Calculations on AgPd(IO3)3 [P-1] with PBE (remark: it relaxed far from the starting structure) yield a unit-cell volume (Z = 2) of 493.6 Å³.

With PET-OMAD-S (machine-learned potential), we obtain for HgZnSnS4 [I-4] a volume of the conventional unit cell of 332.3 Å³ and a number of formula units Z of 2.

With CHGNet 0.3.0+D3(BJ) (machine-learned potential), we obtain for rhombohedral MoS2 a conventional cell volume (hexagonal axes, 9 atoms) of 157.0 Å³.

With r²SCAN, we obtain for YMgCu2 [Amm2] a cell volume of 154.3 Å³, a number of formula units Z of 2 and a volume per atom of 19.29 Å³.